## Rh2O3(II)-type Fe₂O₃ (101), outermost layer O, subsurface Fe
r2SCAN+U results
surface energy: 1.41 J/m2
measured: Fe2O3 (R-3c): mean surface energy 1.357 J/m²

## Pd₇In₃ intermetallic [C2/m], (110) face, 7.8-Å-thick slab
r2SCAN results
surface energy: 1.47 J/m2

## La₃ZnIn₂ intermetallic [P-3m1], (10-10) face, 9.4-Å-thick slab
LDA results
remark: doubtful: it includes the strain energy of another functional's geometry
surface energy: 0.94 J/m2

## Fe₃Ni₄ intermetallic [I4/mmm], (107) face
r2SCAN results
surface energy: 2.22 J/m2